[r2SCAN+rVV10] tetragonal Al2SbTe4 (P4/nnc), T = 600 K: phonon frequency below which 50% of the heat is carried for a grain size of 100 nm = 30 cm-1, phonon frequency below which 90% of the heat is carried for a grain size of 100 nm = 119 cm-1
[r²SCAN] BiMg2ScO6 (R3), at 300 K: phonon frequency below which 50% of the heat is carried for a grain size of 100 nm = 85 cm-1, phonon frequency below which 90% of the heat is carried for a grain size of 100 nm = 268 cm-1